DFT results

InHg2CuTe4 (Cm) by N12 => volume of the conventional unit cell (Z = 2) 521.1 Å³, volume per atom 32.57 Å³
BaLaMgTaO6 (F-43m) by r2SCAN meta-GGA => volume of the conventional unit cell 521.6 Å³, number of atoms in the cell 40
ordered La3PTe0.5Se1.5 (C2/m) by r2SCAN+rVV10 => volume of the conventional unit cell 693.1 Å³, number of atoms in the cell 24
NbTa2MoC4 (P4/mmm) by SevenNet-l3i5 (machine-learned potential) => volume of the conventional unit cell 88.83 Å³, number of formula units Z 1